DFT results

Calculations on amorphous 52ZnO·28GeO2·20WO3 with r2SCAN+rVV10 (remark: a learned potential made the glass) yield a material density of 5.584 g/cm^3, a tensile modulus of 65.8 GPa, a mean coordination of the cations of 4.49, an average bond length d_avg of 1.897 angstrom and an energy of formation from the elements of -1.84 eV atom⁻¹.

With r²SCAN, we obtain for tetragonal intermetallic Ti5NbBi2 (I4/mmm) (remark: metallic, and in good metals electrons carry most of the heat) a bulk-to-shear modulus ratio of 2.03, a speed of longitudinal sound waves of 4.79 km s⁻¹, a transverse elastic wave velocity vt of 2.62 km s⁻¹, a mean acoustic wave velocity of 2.92 km s⁻¹, a Debye temp. of 326 K and a minimum lattice thermal conductivity κ_min of 0.79 W m⁻¹ K⁻¹.

With r²SCAN, we obtain for orthorhombic intermetallic Ca2IrZn (Amm2) an Im ε_inter at ħω = 3 eV of 9.2 and an Im ε_inter at ħω = 5 eV of 3.9.

With r2SCAN+rVV10 with HSE06 band edges, we obtain for I4/mmm Pt2Si(101) on Fd-3m Ge(111) (remark: this method failed a lab check: a barrier's change between two metals on one substrate) an n-type Schottky barrier height of 0.87 eV and a p-type Schottky barrier height of -0.20 eV.